First-principles data

Compound, Symmetry, Theory, Result
Na₂ZnMnO₄, "P2/m, No. 10", r2SCAN+U, ΔE_hull 26 meV/atom; crystallographic density Dx 4.65 g cm⁻³
ZrNiSi, "P6̄2m, No. 189", SG4, D(E) averaged from about 0.2 eV below to about 0.2 eV above EF 0.538 states/eV per atom